Simulation summary

compound & space group & case & theory & remark & result \\
\hline
Al2SnSe & I-42d & +3% biaxial strain in the (110) plane, other dimensions held & DFT (r2SCAN) & - & average nearest-neighbour interatomic distance 2.618 Å; shortest center-to-vertex distance in the Se coordination polyhedron 2.604 Å; largest Se–ligand distance in the first coordination shell 2.647 Å \\
InGa3AsBi3 & Amm2, no. 38 & same cell size and shape as InGa3AsSb3 & DFT (r2SCAN) & - & average nearest-neighbour interatomic distance 2.568 Å; ⟨d⟩ from the Bi site to its 4 NNs 2.694 Å \\
Pd8CuGe2 & Immm, no. 71 & (001)-oriented surface, slab thickness = 17.2 Å & DFT (r2SCAN) & - & average nearest-neighbour interatomic distance 2.558 Å; film thickness t from the outermost nuclear positions 15.63 Å; separation of the closest pair of atoms 2.471 Å \\
L12 NbRu3 & - & +2.4% axial strain along [110] at fixed cross-section & DFT (r2SCAN) & - & average nearest-neighbour interatomic distance 2.740 Å; shortest center-to-vertex distance in the Nb coordination polyhedron 2.740 Å; largest Nb–ligand distance in the first coordination shell 2.806 Å \\
Co4Zn & I4/m, no. 87 & (110)-oriented surface, slab thickness = 7.8 Å & DFT (r2SCAN) & - & average nearest-neighbour interatomic distance 2.392 Å; film thickness t from the outermost nuclear positions 6.830 Å; separation of the closest pair of atoms 2.335 Å \\
Ca3RuS6 & R-3c, no. 167 & same cell size and shape as Sr3RuS6 & DFT (r2SCAN) & - & average nearest-neighbour interatomic distance 2.532 Å; ⟨d⟩ from the Ca site to its 8 NNs 3.049 Å \\
ScNbO4 & C2/m, no. 12 & same cell size and shape as AlNbO4 & DFT (r2SCAN) & - & average nearest-neighbour interatomic distance 1.862 Å; ⟨d⟩ from the Sc site to its 6 NNs 2.006 Å \\
Sr2BeN2 & I4/mmm, no. 139 & same cell size and shape as Ca2BeN2 & DFT (r2SCAN) & - & average nearest-neighbour interatomic distance 1.905 Å; ⟨d⟩ from the Sr site to its 5 NNs 2.526 Å \\
Nb6Cr7 & R-3m & (10-11) surface, 4.2 Å film & DFT (r2SCAN) & - & average nearest-neighbour interatomic distance 2.322 Å; film thickness t from the outermost nuclear positions 3.445 Å; separation of the closest pair of atoms 2.128 Å \\
Ba2Mg6Sn3 & P-62m, no. 189 & (10-10)-oriented surface, slab thickness = 15.1 Å & DFT (r2SCAN) & - & average nearest-neighbour interatomic distance 3.028 Å; film thickness t from the outermost nuclear positions 13.25 Å; separation of the closest pair of atoms 2.839 Å \\
Ra2LaOsO6 & Fm-3m & (110) surface, 6.1 Å film & DFT (r2SCAN) & not the ground state & average nearest-neighbour interatomic distance 2.147 Å; film thickness t from the outermost nuclear positions 4.991 Å; separation of the closest pair of atoms 1.856 Å \\
CdSn5Te6 & C2/m, no. 12 & (001)-plane biaxial strain: +3%, cell clamped out of plane & DFT (r2SCAN) & - & average nearest-neighbour interatomic distance 3.181 Å; shortest center-to-vertex distance in the Sn coordination polyhedron 3.204 Å; largest Sn–ligand distance in the first coordination shell 3.311 Å \\
Hf2PtAl3 & Cmmm & on the lattice of Ti2PtAl3 & DFT (r2SCAN) & - & average nearest-neighbour interatomic distance 2.718 Å; ⟨d⟩ from the Hf site to its 12 NNs 2.808 Å \\
Ga5Sb3N6As2 & P3m1 & on the lattice of Ga5Al3N6As2 & DFT-PBEsol & - & average nearest-neighbour interatomic distance 2.003 Å; first-shell ⟨d⟩ at the Sb site 2.183 Å \\
Ti5Fe4Ga & P4/mmm, no. 123 & (101)-oriented surface, slab thickness = 5.7 Å & DFT (r2SCAN) & - & average nearest-neighbour interatomic distance 2.393 Å; film thickness t from the outermost nuclear positions 4.847 Å; separation of the closest pair of atoms 2.297 Å \\
Pd4In3Sn2Sb & P3m1, no. 156 & same cell size and shape as Au4In3Sn2Sb & DFT (r2SCAN) & - & average nearest-neighbour interatomic distance 2.831 Å; ⟨d⟩ from the Pd site to its 8 NNs 2.879 Å \\
Ba2AgLiTe2F2 & P-4m2 & +2.25% shear strain between [001] and [100] & DFT (r2SCAN) & - & average nearest-neighbour interatomic distance 2.743 Å; shortest center-to-vertex distance in the Te coordination polyhedron 2.815 Å; largest Te–ligand distance in the first coordination shell 2.877 Å \\
TaAu5 & C2/m, no. 12 & (100)-oriented surface, slab thickness = 11.9 Å & DFT (r2SCAN) & - & average nearest-neighbour interatomic distance 2.802 Å; film thickness t from the outermost nuclear positions 10.06 Å; separation of the closest pair of atoms 2.769 Å \\
AuGa & Pnma & (110) surface, 6.2 Å film & DFT (r2SCAN) & - & average nearest-neighbour interatomic distance 2.520 Å; film thickness t from the outermost nuclear positions 5.697 Å; separation of the closest pair of atoms 2.491 Å \\
Sr2In6Ga & P-3m1, no. 164 & same cell size and shape as Sr2In6Sn & DFT (r2SCAN) & - & average nearest-neighbour interatomic distance 3.086 Å; ⟨d⟩ from the Ga site to its 6 NNs 2.945 Å \\
Pt4B & R-3m, no. 166 & (0001)-oriented surface, slab thickness = 10.5 Å & DFT (r2SCAN) & - & average nearest-neighbour interatomic distance 2.285 Å; film thickness t from the outermost nuclear positions 8.252 Å; separation of the closest pair of atoms 2.150 Å \\
Mg2GeZn2O5 & R3m, no. 160 & same cell size and shape as Mg2CdZn2O5 & DFT (r2SCAN) & - & average nearest-neighbour interatomic distance 1.990 Å; ⟨d⟩ from the Ge site to its 4 NNs 2.201 Å \\
TaV3Ga2C2 & P3m1, no. 156 & (11-20)-oriented surface, slab thickness = 4.4 Å & DFT (r2SCAN) & - & average nearest-neighbour interatomic distance 2.125 Å; film thickness t from the outermost nuclear positions 2.979 Å; separation of the closest pair of atoms 1.923 Å \\
Ga2PAs & P21/m, no. 11 & (010)-oriented surface, slab thickness = 9.8 Å & hybrid DFT (HSE06) & - & average nearest-neighbour interatomic distance 2.339 Å; film thickness t from the outermost nuclear positions 8.401 Å; separation of the closest pair of atoms 2.280 Å \\